compound & symmetry & method & result \\
\hline
Ni7Cu4Zn & P-1 & r2SCAN meta-GGA & magnetization 0.28 T; Fermi-level spin polarization -59 % \\
K$_{2}$LiVAs$_{2}$ & Ibam, #72 & r2SCAN + SOC & m$_{orb}$(V) for M ∥ c -0.044 μ_B; m$_{L}$(V) with spins along the a direction -0.027 μ_B \\